Computed values

compound  symmetry  method  remark  result
rutile-type iron dioxide  -  r2SCAN  -  total magnetic moment 0.00 μB/formula unit
TiInO3  No. 161  PW91  another spin order may be lower  total magnetic moment 0.67 μB per formula unit